r²SCAN run on W4Ge3 [C2/m] finished: net moment = 0.00 μB/formula unit